DFT results

Compound	Symmetry	Theory	Remark	Result
GdIn	P4/mmm	r²SCAN	-	cell volume V (Z = 1) 53.80 Å³; volume per atom 26.90 Å³
hexagonal Pd2Ge	P-62m, hexagonal	r²SCAN	-	unit cell volume (Z = 3) 135.5 Å³
In3Se2S	Immm	PBEsol	-	cell volume 284.2 Å³; number of atoms in the cell 12
YMg3Pt4Sb4	P-43m, cubic	LDA	-	cell volume V 249.9 Å³; number of atoms in the cell 12; volume per atom 20.83 Å³
Ni2Rh2GeSi	P4mm, tetragonal	r²SCAN	-	unit cell volume (6 atoms) 75.06 Å³
NbMo3C4	Fmm2, orthorhombic	r²SCAN	-	unit cell volume (Z = 4) 340.5 Å³
TlNbV2O8	Pnma, orthorhombic	r²SCAN	-	conventional cell volume 754.1 Å³; number of atoms in the cell 48
Y15Ga3TeS11	P1, triclinic	r²SCAN	-	unit cell volume 681.6 Å³; number of atoms in the cell 30; volume per atom 22.72 Å³
WRu2Al	P4/mmm, tetragonal	SevenNet-l3i5 (machine-learned potential)	doubtful: it relaxed to a cell whose proportions differ from the given one's by over 8%	unit cell volume (4 atoms) 57.77 Å³; volume per atom 14.44 Å³
Cd(OH)F·H2O	Cm, monoclinic	r2SCAN+D4	-	cell volume (Z = 2) 139.4 Å³
WC-type niobium nitride	-	AM05	-	unit cell volume 21.58 Å³; number of atoms in the cell 2
LuAgOSe	Pcca	r2SCAN+D4	-	volume of the unit cell 281.3 Å³; number of atoms in the cell 16; volume per atom 17.58 Å³
IrCuBe2	Fm-3m, cubic	r²SCAN	-	volume of the unit cell 163.2 Å³; number of formula units Z 4; volume per atom 10.20 Å³
AgAu7O4	P2/m	PBEsol	-	cell volume V (Z = 1) 204.7 Å³
TaNbO5	Cm, monoclinic	MACE-MPA-0 (machine-learned potential)	-	unit cell volume (14 atoms) 268.5 Å³
Co3PtAl4	Im-3m, cubic	MACE-MPA-0 (machine-learned potential)	-	unit-cell volume 198.7 Å³; number of formula units Z 2
Mo2O3(PO4)2	Fmm2, orthorhombic	r²SCAN	-	unit cell volume (60 atoms) 822.0 Å³
PbInGaF6	P312, trigonal	r²SCAN	-	volume of the conventional unit cell (9 atoms) 165.1 Å³
KLiMgTe2	P3m1, trigonal	SCAN0	-	cell volume V (Z = 1) 155.3 Å³
Ge2Sn	P3m1, trigonal	GFN1-xTB (tight binding)	-	unit cell volume (12 atoms) 323.0 Å³; volume per atom 26.92 Å³
HfVN2	Pmmm, orthorhombic	PBE	-	unit cell volume 42.53 Å³; number of formula units Z 1
Cu8Zn15Te6	P-4m2, tetragonal	r²SCAN	-	unit-cell volume 553.3 Å³; number of formula units Z 1
rock-salt BaO	Fm-3m	r2SCAN+D3(BJ)	-	cell volume (Z = 4) 168.4 Å³
wurtzite SiGe	P63mc	PBEsol	-	cell volume 85.67 Å³; number of atoms in the cell 4